First-principles data

compound, space group, functional, result
NbVC₂, #227, DFT (PBEsol), cell volume V (64 atoms) 633.6 Å³
β-gallium mononitride, -, PBE+D3, cell volume V (8 atoms) 93.72 Å³
HfCoGe, Pnma, DFT (r2SCAN), cell volume V (Z = 4) 181.0 Å³
In, Im-3m, LAK, cell volume V (2 atoms) 59.01 Å³
GaCd₂CuS₄, #8, DFT (r2SCAN), cell volume V 349.9 Å³; number of formula units Z 2; volume per atom 21.87 Å³
TcP₃, #11, DFT (r2SCAN), cell volume V (Z = 2) 119.3 Å³
Sn₂CuAu, #164, DFT (PBEsol), cell volume V 81.13 Å³; number of formula units Z 1
MgGa2TeSe3, P1, r2SCAN+rVV10, cell volume V 187.6 Å³; number of atoms in the cell 7